Simulation summary

- melt-quenched amorphous Si-Sr-Zr-O-N (cation ratio Si:Sr:Zr = 51:30:19, N/(N+O) = 0.19): r²SCAN+rVV10 (remark: a learned potential made the glass) harmonic vibrational heat capacity per unit mass at 100 K 0.220 J/(g K), harmonic vibrational heat capacity per unit mass at 150 K 0.325 J/(g K), harmonic vibrational heat capacity per unit mass at 200 K 0.408 J/(g K), harmonic vibrational heat capacity per unit mass at 250 K 0.474 J/(g K), harmonic vibrational heat capacity per unit mass at 300 K 0.527 J/(g K), harmonic vibrational heat capacity per unit mass at 400 K 0.602 J/(g K)
- a-Zr–Ir–Si–P (56 at.% Zr, 14 at.% Ir, 5 at.% Si and 25 at.% P): r2SCAN (remark: a learned potential made the glass) harmonic vibrational heat capacity per unit mass at 500 K 0.278 J/(g K), harmonic vibrational heat capacity per unit mass at 600 K 0.280 J/(g K)
- amorphous Co50Nb20Ni15Si15: r2SCAN (remark: a learned potential made the glass; some cells are partly ordered) harmonic vibrational heat capacity per unit mass at 500 K 0.394 J/(g K), harmonic vibrational heat capacity per unit mass at 600 K 0.398 J/(g K)
- melt-quenched amorphous zirconium titanium oxide (Zr₀.₈₄Ti₀.₁₆O₂): r²SCAN+rVV10 (remark: a learned potential made the glass) harmonic vibrational heat capacity per unit mass at 500 K 0.574 J/(g K), harmonic vibrational heat capacity per unit mass at 600 K 0.593 J/(g K)